* In2NSb (R3m, no. 160): DFT-PBEsol volume of the unit cell (hexagonal axes, 12 atoms) 280.8 Å³
* pyrite-type SiP2 (Pa-3): r2SCAN+rVV10 volume of the unit cell (12 atoms) 186.6 Å³
* AuGa3Sc4 (Pm, no. 6): r2SCAN+rVV10 volume of the unit cell 157.0 Å³, number of atoms in the cell 8, volume per atom 19.63 Å³
* Al3CO2 (R-3m, no. 166): r2SCAN+rVV10 volume of the unit cell (hexagonal axes, Z = 6) 397.4 Å³, volume per atom 11.04 Å³
* CuInMg2S4 (I-42m, no. 121): r2SCAN+rVV10 volume of the unit cell (Z = 2) 347.4 Å³, volume per atom 21.71 Å³
* Ag2BaRb4Sr (R3m, no. 160): r2SCAN+rVV10 volume of the unit cell (hexagonal axes) 1490 Å³, number of formula units Z 3
* TiS (P-6m2): DFT (LDA) volume of the unit cell (Z = 1) 27.98 Å³
* Bi17O36TcY6 (P1, no. 1): HSEsol volume of the unit cell (Z = 1) 1005 Å³
* HgTl4P4Te (R3m): DFT-HSE06 volume of the unit cell (hexagonal axes) 863.5 Å³, number of atoms in the cell 30
* O9PbSn2Sr3 (P-3m1, no. 164): DFT-r2SCAN volume of the unit cell (Z = 1) 210.1 Å³
* As3Ga3In2N2 (Imm2, no. 44): DFT-PBE volume of the unit cell (Z = 2) 405.4 Å³
* Fe2C (I4/mcm): DFT-PBEsol volume of the unit cell 101.0 Å³, number of formula units Z 4